{"compound": "SnVO2", "space_group": "P2_1/c, No. 14", "method": "r2SCAN+U+rVV10", "remark": "the magnetic order is undecided", "total magnetic moment [μB/formula unit]": 0.00}